First-principles data

formula	space group	theory	result	expt.
Ca(PF6)F	P-1	DFT-HSE06	optical dielectric constant 1.97; index of refraction (n) 1.41; n_max − n_min 0.016; optical reflectivity at photon energies below Eg 0.028; electronic polarizability 6.21 Å³ per formula unit	-
TiFeRuGe	F-43m	DFT-r2SCAN	optical dielectric constant 29.2; vibrational part of the static dielectric constant 25.8; index of refraction (n) 5.40; n_max − n_min 0.000; optical reflectivity at photon energies below Eg 0.473; electronic polarizability 11.1 Å³ per formula unit	-
Ag3TaSe2S2	Cmm2	r2SCAN and r2SCAN+rVV10	optical dielectric constant 4.89; vibrational part of the static dielectric constant 0.36; index of refraction (n) 2.21; n_max − n_min 0.031; optical reflectivity at photon energies below Eg 0.142; electronic polarizability 30.3 Å³ per formula unit	-
perovskite BaSnO3	-	r2SCAN0	optical dielectric constant 3.85; lowest optical phonon frequency at Γ 138 cm^-1; highest zone-centre phonon wavenumber with the longitudinal-optical (LO) correction 743 cm^-1	electronic permittivity 3.39 (cubic perovskite, single crystal, melt-grown, ellipsometry)